DFT results

- CaAl2SiN4 [Pmn2_1]: r²SCAN elastic constant C44 72.0 GPa, elastic constant C55 118 GPa, elastic constant C66 109 GPa
- calcium gallium arsenide CaGa2As2 [P6_3/mmc]: r2SCAN shifted to the HSE06 gap refractive index in the long-wavelength limit 3.39, ion-clamped dielectric constant 11.5, real refractive index (589 nm) 3.97, double refraction at long wavelengths 0.147, birefringence value (Δn) at λ = 589 nm 0.014, optical absorption edge at 1 μm⁻¹ (direct transitions only) 1.09 eV
- α-silicon nitride, silicon interstitial, growth conditions giving the lowest defect formation energy: r2SCAN with HSE06 band edges ΔHf (EF = E_VBM + Eg/2) 5.67 eV
- lanthanum zinc silicide LaZnSi [P6_3/mmc]: r²SCAN (remark: without LO-TO splitting) maximum zone-center phonon frequency (no LO-TO splitting) 325 cm^-1